Simulation summary

Task: estimate the HSE result for ZrOSe (P4/nmm).
Answer: volume of the unit cell 88.62 Å³ and number of formula units Z 2

Task: estimate the GGA-PBEsol result for Pd4 Sn1 U1 (F4̄3m, No. 216).
Answer: volume of the conventional unit cell 419.7 Å³ and number of atoms in the cell 24

Q: What does PET-OMat-S (machine-learned potential) give for WC-type MoP?
A: The volume of the unit cell (Z = 1) is 28.99 Å³ and the volume per atom is 14.49 Å³.

Task: estimate the r²SCAN result for Cl1 Gd1 Te1 (P4/nmm, No. 129).
Answer: unit-cell volume (6 atoms) 156.6 Å³

Q: What does GGA-PBEsol give for Ge1 N8 Pb1 Si4 (Pm, No. 6)?
A: The volume of the unit cell (Z = 1) is 165.5 Å³ and the volume per atom is 11.82 Å³.

Task: estimate the r²SCAN result for Zr4PN3 (P63/mmc).
Answer: volume of the conventional unit cell 216.8 Å³ and number of formula units Z 2

Q: What does HSE give for Nb1 Pd8 V3 (C2/m, No. 12)?
A: The unit cell volume is 344.9 Å³, the number of atoms in the cell is 24 and the volume per atom is 14.37 Å³.

Task: estimate the PET-OMat-S (machine-learned potential) result for Ge3 V1 (Pm3̄n, No. 223).
Answer: cell volume V 131.3 Å³ and number of formula units Z 2

Task: estimate the GGA-PBEsol result for Au1 Zn2 Zr1 (Fm3̄m, No. 225).
Answer: unit-cell volume 257.6 Å³ and number of formula units Z 4

Task: estimate the r²SCAN result for As1 Ba3 Ga3 (Imm2, No. 44).
Answer: conventional cell volume (Z = 2) 441.8 Å³ and volume per atom 31.56 Å³

Task: estimate the PET-MAD-S 1.6 (machine-learned potential) result for V2ZnN (P63/mmc).
Answer: cell volume (Z = 2) 92.03 Å³

Task: estimate the PET-MAD-S 1.6 (machine-learned potential) result for Au8 Bi1 In3 Pd4 (I4/mmm, No. 139).
Answer: volume of the unit cell (32 atoms) 577.4 Å³ and volume per atom 18.04 Å³

Task: estimate the r²SCAN result for Cu2CdGeSe2S2 (Fmm2).
Answer: cell volume 683.8 Å³ and number of formula units Z 4

Q: What does GGA-PBE give for Al1 Ga2 Lu1 O6 (Cm, No. 8)?
A: The cell volume V (20 atoms) is 247.5 Å³ and the volume per atom is 12.38 Å³.

Task: estimate the GGA-PBE result for Cu1 In5 S4 Se4 (Cmm2, No. 35).
Answer: unit cell volume 769.4 Å³ and number of atoms in the cell 28

Task: estimate the LDA result for Cu2 S3 Zr1 (P2₁/m, No. 11) (remark: doubtful: it relaxed to a cell whose proportions differ from the given one's by over 8%).
Answer: unit cell volume (Z = 2) 208.5 Å³